Hf3C2 in P-3m1, no. 164 by HSEsol+SOC -> unit cell volume 72.92 Å³, number of atoms in the cell 5
IrSnSe in P2_1/c, no. 14 by optB86b-vdW -> volume of the conventional unit cell 246.0 Å³, number of atoms in the cell 12, volume per atom 20.50 Å³
Al6BSb7 in R3m, no. 160 by PET-OMat-S (machine-learned potential) -> unit cell volume (hexagonal axes, Z = 3) 1201 Å³
α-GaLiO2 in R-3m, no. 166 by DFT-r2SCAN -> cell volume V (hexagonal axes) 105.5 Å³, number of atoms in the cell 12
Zn2CuRh in P4/mmm, no. 123 by DFT-r2SCAN -> unit cell volume (4 atoms) 51.60 Å³
AlInPSb in Pmm2, no. 25 by DFT-r2SCAN -> unit-cell volume 109.0 Å³, number of atoms in the cell 4
MoW3O8 in Pmm2, no. 25 by HSE06+D3(BJ) -> conventional cell volume 131.7 Å³, number of atoms in the cell 12, volume per atom 10.98 Å³
IrBaTe in P-6m2, no. 187 by DFT-r2SCAN -> volume of the unit cell 86.28 Å³, number of formula units Z 1
K2Cd2SPo2 in C2/m by DFT-PBEsol -> unit-cell volume (14 atoms) 474.4 Å³
Ti2CaGeO6 in Fm-3m, no. 225 by SevenNet-l3i5 (machine-learned potential) -> unit cell volume 469.4 Å³, number of atoms in the cell 40, volume per atom 11.73 Å³
chalcopyrite InCuTe2 by WC -> unit cell volume 484.5 Å³, number of atoms in the cell 16, volume per atom 30.28 Å³
FeMo in Cmmm, no. 65 by EAM (force field) -> unit cell volume 54.94 Å³, number of formula units Z 2
CoMg2Sr3O6 in C2, no. 5 by MACE-MPA-0 (machine-learned potential) -> conventional cell volume 378.0 Å³, number of formula units Z 2
In2Ir in I4/mcm, no. 140 by PET-MAD-S 1.6 (machine-learned potential) -> cell volume V (12 atoms) 239.8 Å³, volume per atom 19.99 Å³
GaTa4Te4Se4 in F-43m, no. 216 by DFT-PBEsol -> unit-cell volume (Z = 4) 1274 Å³
9R-BaRuO3 in R-3m by vdW-DF3-opt2 -> conventional cell volume (hexagonal axes, Z = 9) 613.4 Å³
Pt2SnO6 in C2/m, no. 12 by DFT (LDA) -> unit cell volume (18 atoms) 208.7 Å³, volume per atom 11.60 Å³
Nb2CSi in Pmmn, no. 59 by DFT-r2SCAN -> unit cell volume 114.0 Å³, number of atoms in the cell 8
cubic HgF2 by DFT-PBEsol -> volume of the conventional unit cell (12 atoms) 169.9 Å³
Ga2CS in P3m1 by DFT (LDA) -> unit-cell volume (Z = 1) 61.68 Å³
YCa4S5 in I4/mmm, no. 139 by DFT-r2SCAN -> unit cell volume (20 atoms) 450.6 Å³
S2Cl4I2 in C2/m, no. 12 by rev-vdW-DF2 -> unit cell volume 499.0 Å³, number of formula units Z 2
L12 Pt3Sn in Pm-3m by DFT-PBEsol -> unit cell volume (Z = 1) 64.31 Å³
WTiAs2 in Imm2, no. 44 by rSCAN -> cell volume (8 atoms) 130.9 Å³, volume per atom 16.36 Å³
GeSb2Se4 in R-3m, no. 166 by DFT (LDA) -> unit cell volume (hexagonal axes, 21 atoms) 510.3 Å³
PbSrBa2F4Cl2I2 in Pm, no. 6 by SevenNet-l3i5+D3(BJ) (machine-learned potential) -> cell volume (Z = 1) 302.2 Å³, volume per atom 25.18 Å³
ZnGeSe2 in P3m1, no. 156 by r2SCAN+rVV10 -> volume of the unit cell 92.48 Å³, number of formula units Z 1, volume per atom 23.12 Å³
Sr2CrGe2O8 in P4bm by PBE+U -> unit cell volume 397.3 Å³, number of atoms in the cell 26, volume per atom 15.28 Å³
Nb8AlGaGe2 in P422 by DFT-HSE06 -> unit cell volume 202.9 Å³, number of formula units Z 1, volume per atom 16.91 Å³
Ga2Au6Mg in P-62m, no. 189 by DFT-PBE -> conventional cell volume 158.4 Å³, number of atoms in the cell 9
Zr2Ni2Ag in P4/mbm by DFT-r2SCAN -> unit cell volume (10 atoms) 164.6 Å³
SrSi in Pnma, no. 62 by DFT-r2SCAN -> volume of the unit cell (Z = 4) 220.6 Å³, volume per atom 27.58 Å³